With r²SCAN, we obtain for AlZnAu2 (#225) a unit cell volume of 252.8 Å³ and a number of atoms in the cell of 16.

With r²SCAN, we obtain for eta2-AlCu (#12) a unit cell volume (20 atoms) of 273.8 Å³ and a volume per atom of 13.69 Å³.

With r²SCAN, we obtain for epsilon-nickel nitride a unit cell volume of 76.80 Å³ and a number of formula units Z of 2.

With r²SCAN, we obtain for LiMg3Mn2Te6 (P1) a unit cell volume (Z = 2) of 808.8 Å³.